Calculated properties

Calculations on Al3Tl5Se8 (space group P-42m, No. 111) with r2SCAN+rVV10 yield a calculated direct band gap with SOC of 0.68 eV.